Calculations on Pm-3m BaZrO3(100) on I41/amd Mo2N(001) with r²SCAN+rVV10 (remark: carriers leaked into the film; it rests on a soft mode; an idealized interface; this method failed its lab check) yield an inverse interface capacitance with relaxed ions of 0.6 m²/F and an added equivalent oxide thickness with relaxed ions of 0.2 Å.
Calculations on Pnma LaLuO3(100) on Fm-3m Al(110) with r²SCAN+rVV10 (remark: an idealized interface; this method failed its lab check) yield an inverse interface capacitance with relaxed ions of 0.2 m²/F and an added equivalent oxide thickness with relaxed ions of 0.1 Å.